Computed values

When rocksalt lanthanum monoselenide is calculated with DFT-r2SCAN, the cell volume (8 atoms) is 227.3 Å³.

When orthorhombic CsTiF4 [Pmma] is calculated with r2SCAN+rVV10, the conventional cell volume is 202.7 Å³ and the number of formula units Z is 2.

We ran MACE-MPA-0 (machine-learned potential) on Ti3NbC3 [Cmcm] and found that its unit cell volume (28 atoms) is 327.4 Å³.

When triclinic CaVBr5Cl [P1] is calculated with rVV10, the unit cell volume (8 atoms) is 235.3 Å³.

We ran DFT-HSE06 on monoclinic K3NaCu2As2 [Pm] and found that its cell volume V is 214.9 Å³ and its number of formula units Z is 1.

When Hg2Zn4SSe5 [Cm] is calculated with DFT-PBEsol, the unit-cell volume (24 atoms) is 572.4 Å³.

We ran rev-vdW-DF2 on Ge2Si [I4/mmm] and found that its volume of the unit cell (6 atoms) is 111.5 Å³.

We ran DFT-r2SCAN on tetragonal HfZr3O8 [P-42m] and found that its conventional cell volume is 134.6 Å³, its number of formula units Z is 1 and its volume per atom is 11.21 Å³.

We ran DFT-r2SCAN on rhombohedral AgBeGaO3 [R3m] and found that its cell volume V (hexagonal axes) is 183.8 Å³, its number of formula units Z is 3 and its volume per atom is 10.21 Å³.

When hexagonal ZrTaNi6 [P-6m2] is calculated with DFT-r2SCAN, the unit cell volume is 98.88 Å³ and the number of formula units Z is 1.

When Pd3Sb4S4 [R3] is calculated with r2SCAN+rVV10, the unit cell volume (hexagonal axes) is 685.7 Å³ and the number of formula units Z is 3.

When double perovskite strontium copper tungstate is calculated with r2SCAN+rVV10, the unit-cell volume (Z = 2) is 245.4 Å³.

We ran DFT-r2SCAN on InGa7Sn2 [Cmmm] and found that its cell volume is 449.6 Å³ and its number of atoms in the cell is 20.

We ran rev-vdW-DF2 on orthorhombic AlAsS3 [Cmc2_1] and found that its volume of the conventional unit cell (Z = 4) is 432.4 Å³.

We ran r2SCAN+rVV10 on orthorhombic Li2MgGeSe4 [Pmn2_1] and found that its unit cell volume is 382.2 Å³, its number of formula units Z is 2 and its volume per atom is 23.89 Å³.

We ran DFT-PBE on orthorhombic erbium ferrite [Pnma] and found that its cell volume is 224.6 Å³ and its number of formula units Z is 4.

We ran rev-vdW-DF2 on trigonal InSiS3 [P-31m] and found that its cell volume V (Z = 2) is 219.5 Å³.

We ran DFT-PBEsol on orthorhombic Ag2HgGeSe4 [Pmn2_1] and found that its unit cell volume is 413.1 Å³ and its number of formula units Z is 2.

When rhombohedral AlGeSe [R-3m] is calculated with vdW-DF-cx, the unit-cell volume (hexagonal axes) is 436.5 Å³ and the number of formula units Z is 6.

We ran DFT-r2SCAN on monoclinic Ba2SrTeS2 [Cm] and found that its unit cell volume is 832.4 Å³ and its number of formula units Z is 4.

When monoclinic RbO3Cl [P2_1/m] is calculated with vdW-DF-C09 (remark: doubtful: it relaxed to a cell whose proportions differ from the given one's by over 8%), the cell volume is 173.7 Å³ and the number of formula units Z is 2.

When Al7P6Sb [Cm] is calculated with MS2, the unit-cell volume (Z = 2) is 602.0 Å³ and the volume per atom is 21.50 Å³.

We ran DFT-PBEsol on trigonal carborundum [P3m1] and found that its cell volume is 103.4 Å³ and its number of atoms in the cell is 10.

We ran DFT-r2SCAN on tetragonal Hf2Ir5Pd [P4/mmm] and found that its unit cell volume is 123.0 Å³ and its number of formula units Z is 1.

We ran DFT-r2SCAN on scheelite-type KTcO4 [I41/a] and found that its unit cell volume (24 atoms) is 401.4 Å³.

When trigonal Cd3SSe2 [P-3m1] is calculated with DFT-PBEsol, the unit-cell volume is 129.1 Å³, the number of formula units Z is 1 and the volume per atom is 21.52 Å³.

When monoclinic Pd2IBrCl2 [Pc] is calculated with r2SCAN+rVV10, the cell volume (12 atoms) is 302.5 Å³.

When tetragonal ordered Sn0.5Ge0.5O2 [I4_1md] is calculated with rigid-ion Morse (force field), the cell volume V is 256.5 Å³ and the number of atoms in the cell is 24.

When InAl3BN5 [Cm] is calculated with DFT-HSE06, the unit-cell volume is 203.9 Å³ and the number of atoms in the cell is 20.

When RbNiSnO4 [P21/m] is calculated with DFT-r2SCAN, the unit-cell volume is 213.2 Å³ and the number of atoms in the cell is 14.

When Sn2Si3Ge5 [Cm] is calculated with PET-OMAD-S (machine-learned potential), the unit cell volume is 477.3 Å³ and the number of formula units Z is 2.

We ran r2SCAN+rVV10 on tetragonal TaIr [I4_1/amd] and found that its cell volume V (8 atoms) is 127.2 Å³.